DFT results

Within DFT (r2SCAN), HfZrGe2 (Pmc21) is found to have a magnitude of the Zr quadrupole coupling constant of 7.74 MHz and a highest zero-field quadrupole resonance frequency of the Zr nuclei of 2.27 MHz.
ZrNiCd (Cmcm) was studied in DFT (r2SCAN), where its magnitude of the Ni quadrupole coupling constant equals 25.9 MHz, its highest zero-field quadrupole resonance frequency of the Ni nuclei equals 13.0 MHz, its main component V_zz of the EFG tensor at Cd equals -10.2 ×10²¹ V/m² and its electric field gradient asymmetry η at the cadmium nucleus equals 0.43.
SrMgZn11 (C2/m) was studied in DFT (r2SCAN), where its magnitude of the Mg quadrupole coupling constant equals 2.58 MHz and its highest zero-field quadrupole resonance frequency of the Mg nuclei equals 0.774 MHz.
MnBr2·2H2O (C2/m) was studied in r2SCAN+U+rVV10, where its magnitude of the O quadrupole coupling constant equals 9.92 MHz, its highest zero-field quadrupole resonance frequency of the O nuclei equals 2.80 MHz, its main component V_zz of the EFG tensor at H equals 3.82 ×10²¹ V/m², its electric field gradient asymmetry η at the hydrogen nucleus equals 0.14, its magnitude of the H quadrupole coupling constant equals 0.264 MHz and its highest zero-field quadrupole resonance frequency of the H nuclei equals 0.207 MHz.